compound; space group; theory; distance to the next valence band [eV]
Cs3La2Se6Y; C2/m; r2SCAN+rVV10; 0.00
Ba3InS6Sm; R-3c; r2SCAN+rVV10; 0.00
Br6Cs2Th; P-3m1; r2SCAN+rVV10; 0.01
Cs2RbLaBr6; P21/c; r2SCAN+rVV10; 0.00
Cl6Li2Ti; R-3; r2SCAN+rVV10; 0.07
H4MgN12P6; Cmce; r²SCAN; 0.00
Rb2NaMgCl5; Cmc21; r2SCAN+rVV10; 0.00
As2K4O16U3; P2_1/c; r²SCAN; 0.00